Compound, Space group, Case, Functional, Result
tetragonal Cu2InPd, P4/mmm, -, r²SCAN, frequency of the lowest Γ-point optical mode (negative values denote imaginary frequencies) 113.4 cm^-1; mean coefficient of linear thermal expansion at T = 300 K 16.25 ppm/°C; average Grüneisen parameter at 300 K 2.469; molar heat capacity at constant pressure and 300 K 100.68 J/(mol K); third-law entropy at 298.15 K 154.20 J/(mol K)
orthorhombic AgCo2Cu2Ni, Amm2, -, PBEsol+DMFT, electronic specific heat coefficient Cel/T 122.82 mJ/(mol K²)
Ag5Al2, C2/m, -, r²SCAN, distance to the convex hull 29 meV/atom; crystal binding energy relative to isolated atoms 3.11 eV atom⁻¹; N(EF) 0.26 per eV per atom; bare electronic specific heat coefficient γ 4.27 mJ/(mol K²); ρ 8.48 g cm⁻³
orthorhombic AgAu2Y, Pmmn, -, r²SCAN, distance to the convex hull 39 meV/atom; crystal binding energy relative to isolated atoms 4.11 eV atom⁻¹; N(EF) 0.40 per eV per atom; bare electronic specific heat coefficient γ 3.76 mJ/(mol K²); ρ 12.26 g cm⁻³; ΔHf (incl. SOC) -0.652 eV atom⁻¹
CsAcAu2Sb2, P-3m1, -, r2SCAN+rVV10, distance to the convex hull 0.0 meV/atom; crystal binding energy relative to isolated atoms 3.84 eV atom⁻¹; N(EF) 0.12 per eV per atom; bare electronic specific heat coefficient γ 1.74 mJ/(mol K²); ρ 8.51 g cm⁻³; ΔHf (incl. SOC) -0.865 eV atom⁻¹
hexagonal InN2STi4, P-6m2, -1.2% isotropic strain within the (11-20) plane, PBEsol+DMFT, electronic specific heat coefficient Cel/T 11.696 mJ/(mol K²)
hexagonal C2SiTa3, P63/mmc, -, r²SCAN, distance to the convex hull 77 meV/atom; crystal binding energy relative to isolated atoms 7.87 eV atom⁻¹; N(EF) 0.47 per eV per atom; bare electronic specific heat coefficient γ 6.60 mJ/(mol K²); ρ 12.87 g cm⁻³; ΔHf (incl. SOC) -0.576 eV atom⁻¹
tetragonal In6LaPt4, I-42m, -, r²SCAN, distance to the convex hull 9 meV/atom; crystal binding energy relative to isolated atoms 4.48 eV atom⁻¹; N(EF) 0.18 per eV per atom; bare electronic specific heat coefficient γ 4.6 mJ/(mol K²); ρ 10.8 g cm⁻³; ΔHf (incl. SOC) -0.729 eV atom⁻¹
hexagonal Al3CuLiNiZr3, P-62c, at 3 GPa, PBEsol+DMFT, electronic specific heat coefficient Cel/T 11.457 mJ/(mol K²)
tetragonal CaCoP2Rh, I-4m2, at 16 GPa, PBEsol+DMFT, electronic specific heat coefficient Cel/T 8.870 mJ/(mol K²)
Rb2HgSnTe4, I-42m, -, r2SCAN+rVV10, Cv (T = 50 K) 124.8 J/(mol K); Cv (T = 100 K) 172.0 J/(mol K); Cv (T = 200 K) 192.0 J/(mol K); Cv (T = 298 K) 196.0 J/(mol K); Cv (T = 600 K) 198.4 J/(mol K); Cv (T = 1000 K) 199.2 J/(mol K)
monoclinic Al6GaZn5, P2/m, -, r²SCAN, distance to the convex hull 55 meV/atom; crystal binding energy relative to isolated atoms 2.59 eV atom⁻¹; N(EF) 0.30 per eV per atom; bare electronic specific heat coefficient γ 8.5 mJ/(mol K²); ρ 4.99 g cm⁻³
cubic InRu4Sb12, Im-3, -, r²SCAN, distance to the convex hull 71 meV/atom; crystal binding energy relative to isolated atoms 3.58 eV atom⁻¹; N(EF) 0.91 per eV per atom; bare electronic specific heat coefficient γ 36.5 mJ/(mol K²); ρ 8.02 g cm⁻³; ΔHf (incl. SOC) -0.160 eV atom⁻¹
tetragonal CuFeS2, P-4m2, -, PBEsol+DMFT, electronic specific heat coefficient Cel/T 20.204 mJ/(mol K²)
Cd2GaAsS2, Cmc21, -, "a learned potential, harmonic, at constant volume, on a structure that the potential relaxed and DFT didn't", harmonic phonon heat capacity at 298 K calculated with a machine-learned potential 138.0 J/(mol K)
cubic Fe4NbW, F-43m, -, r²SCAN, distance to the convex hull 81 meV/atom; crystal binding energy relative to isolated atoms 5.46 eV atom⁻¹; N(EF) 0.59 per eV per atom; bare electronic specific heat coefficient γ 8.34 mJ/(mol K²); ρ 10.45 g cm⁻³; ΔHf (incl. SOC) 0.058 eV atom⁻¹